Calculated properties

Ba2NbF8 in Cm / r²SCAN and HSE06 (remark: signs depend on the cell's orientation) / piezoelectric stress coefficient e31: 0.12 C/m2 / piezoelectric stress coefficient e32: 0.10 C/m2 / piezoelectric stress coefficient e33: -0.22 C/m2 / piezoelectric stress coefficient e35: 0.04 C/m2
HfAu9 in C2/m / r2SCAN meta-GGA / nearest-neighbour spacing d(Au–Au): 2.86 Å / minimum Hf–Au interatomic distance: 2.90 Å
Al2MoO6 in P42/mnm, Sm incorporated on the Mo sublattice / HSE06 hybrid DFT (remark: 4f levels left out) / (2-/3-) level relative to the valence band maximum: 0.94 eV / (2-/3-) level's depth below the conduction band minimum: 1.27 eV
ordered SrZr0.5Ti0.5O3 in P4/mmm / DFT-LDA / ΔE_f: -3.57 eV per atom
CaAl in Pmmn / r2SCAN meta-GGA / ρ: 2.13 g/cm3
YB4 in P4/mbm / r2SCAN meta-GGA / shear modulus: 149 GPa / elastic modulus (E): 352 GPa [expt.: Young's modulus 350 GPa]
MnRhAs in P-62m / r2SCAN meta-GGA / root-mean-square displacement of Mn along one axis at 0 K: 0.049 Å / root-mean-square displacement of Rh along one axis at 0 K: 0.038 Å / root-mean-square displacement of As along one axis at 0 K: 0.039 Å
HoRuSi in Pnma / r2SCAN meta-GGA / elastic stiffness constant C11: 237 GPa / elastic stiffness constant C12: 97.0 GPa / elastic stiffness constant C13: 96.8 GPa / elastic stiffness constant C22: 215 GPa / elastic stiffness constant C23: 135 GPa / elastic stiffness constant C33: 187 GPa
NbZrTa2N4 in Pmm2 / DFT (PBEsol) / lowest optical-branch frequency at the BZ center (negative for an imaginary mode): 124.3 cm⁻¹ / dimensionless electron–phonon coupling λ_el-ph: 0.358 / electron mean free path λ (300 K): 6.784 nm
Mn2HfTaO8 in Cmmm / r²SCAN+U (remark: metallic, and in good metals electrons carry most of the heat) / ratio of bulk to shear moduli (K/G): 2.06 / v_l: 6.69 km s⁻¹ / shear-wave speed c_s: 3.63 km s⁻¹ / average speed of sound: 4.05 km s⁻¹ / Debye temperature T_D: 542 K / minimum lattice thermal conductivity κ_min: 1.6 W/(m·K)
MnPt6Ga in P4/mmm / r2SCAN meta-GGA / avg. Im ε_inter for λ from 800 to 2500 nm: 34
V2Ir3Al in P4/mmm / r2SCAN meta-GGA / average Bader volume of V: 9.1 Å³ / average Bader volume of Ir: 19.9 Å³ / average Bader volume of Al: 4.2 Å³
InGa2 in I4/mmm / BEEF-vdW / calculated electronic band gap: 0.00 eV
m-hafnium oxide, F at an interstitial site / HSE06 hybrid DFT (remark: F_i(+1) can rearrange into a lower defect; F_i can rearrange into a lower defect; shallow levels aren't counted) / highest stable q: 1 e
Ca2PdPtH8 in C2/m / r²SCAN0 / calculated electronic band gap: 2.72 eV
WO2(SeO3) in Cc, electrons / r²SCAN+SOC / Seebeck coefficient at 300 K and a carrier concentration of 1e+18 cm⁻³: -760 μV K⁻¹ / Seebeck coefficient at 300 K and a carrier concentration of 1e+19 cm⁻³: -561 μV K⁻¹ / Seebeck coefficient at 300 K and a carrier concentration of 1e+20 cm⁻³: -364 μV K⁻¹ / Seebeck coefficient at 300 K and a carrier concentration of 1e+21 cm⁻³: -165 μV K⁻¹
La2YSbO7 in Imma / r2SCAN meta-GGA (remark: without LO-TO splitting) / highest Γ-point phonon frequency: 739 cm⁻¹
Al4Se3S3 in Cm, +1% uniaxial strain along [001], other dimensions held / revPBE0 / calculated electronic band gap: 3.11 eV
Pd3Cu2In2 in C2/m / r2SCAN meta-GGA / nearest-neighbour spacing d(Cu–Cu): 2.43 Å / minimum Cu–In interatomic distance: 2.65 Å / minimum Pd–Cu interatomic distance: 2.69 Å
Sr6Co2RuO12 in C2/m / r²SCAN+U / ρ: 5.59 g/cm3
AcMgTcO6 in P312 / r2SCAN meta-GGA / splitting of the top two valence bands: 0.13 eV
tetragonal Sn(101) grown on CsCl-type HoRh(110), coincidence cell 2 / r²SCAN+rVV10 / interface separation energy: 2.28 J m-2 / shortest distance across the interface: 2.63 Å / work function of Sn minus that of HoRh: 0.621 eV
Zn2(PO4)F in C2/c / r2SCAN meta-GGA / energy above the ground-state hull: 0.0 meV/atom / cohesive energy E_c: 4.57 eV per atom / ρ: 4.63 g/cm3
BaInSn in Imm2 / r2SCAN meta-GGA / ρλ product along the least favorable axis: 160 ×10⁻¹⁶ Ω m²